DFT results

Compound	Method	Remark	Result
junction between InxAl1−xAs (x = 0.25) and In0.4375Al0.4375Ga0.125As0.3125P0.6875 on a (110) InP substrate	HSE06 with spin–orbit coupling	-	barrier height for electrons going from In0.25Al0.75As to In0.4375Al0.4375Ga0.125As0.3125P0.6875 -0.224 eV; barrier height for holes going from In0.25Al0.75As to In0.4375Al0.4375Ga0.125As0.3125P0.6875 0.047 eV; computed E_g(In0.25Al0.75As) 1.713 eV; computed E_g(In0.4375Al0.4375Ga0.125As0.3125P0.6875) 1.536 eV
junction between InxGa1−xP (x = 0.3125) and AlxGa1−xP (x = 0.5) on a (001) AlP substrate	HSE06 with spin–orbit coupling	-	barrier height for electrons going from In0.3125Ga0.6875P to Al0.5Ga0.5P -0.222 eV; barrier height for holes going from In0.3125Ga0.6875P to Al0.5Ga0.5P 0.402 eV; computed E_g(In0.3125Ga0.6875P) 2.031 eV; computed E_g(Al0.5Ga0.5P) 2.211 eV
junction between Si1−xGex (x = 0.78125) and Si1−xGex (x = 0.65625) on a (001) Si0.5Ge0.5 substrate	HSE06 with spin–orbit coupling	-	barrier height for electrons going from Si0.21875Ge0.78125 to Si0.34375Ge0.65625 -0.0477 eV; barrier height for holes going from Si0.21875Ge0.78125 to Si0.34375Ge0.65625 0.127 eV; computed E_g(Si0.21875Ge0.78125) 0.832 eV; computed E_g(Si0.34375Ge0.65625) 0.911 eV
junction between InAs1−xSbx (x = 0.3125) and AlxGa1−xSb (x = 0.1875) on a (110) GaSb substrate	HSE06 with spin–orbit coupling	a layer has next to no gap	barrier height for electrons going from InAs0.6875Sb0.3125 to Al0.1875Ga0.8125Sb 0.915 eV; barrier height for holes going from InAs0.6875Sb0.3125 to Al0.1875Ga0.8125Sb -0.154 eV; computed E_g(InAs0.6875Sb0.3125) 0.041 eV; computed E_g(Al0.1875Ga0.8125Sb) 0.802 eV
junction between SrHfO3 and BiScO3 on a (001) KNbO3 substrate	a dielectric-dependent hybrid with spin–orbit coupling	this method failed a lab check: barrier for electrons	barrier height for electrons going from SrHfO3 to BiScO3 -1.465 eV
BaTiO3/LaSc0.25In0.75O3 on BaTiO3(001)	a dielectric-dependent hybrid with spin–orbit coupling	this method failed a lab check: barrier for electrons	barrier height for electrons going from BaTiO3 to LaSc0.25In0.75O3 2.355 eV
junction between InAs1−xSbx (x = 0.5) and InAs1−xSbx (x = 0.625) on a (001) InP0.375Sb0.625 substrate	HSE06 with spin–orbit coupling	a layer has next to no gap	barrier height for electrons going from InAs0.5Sb0.5 to InAs0.375Sb0.625 0.026 eV; barrier height for holes going from InAs0.5Sb0.5 to InAs0.375Sb0.625 -0.117 eV; computed E_g(InAs0.5Sb0.5) 0.069 eV; computed E_g(InAs0.375Sb0.625) -0.023 eV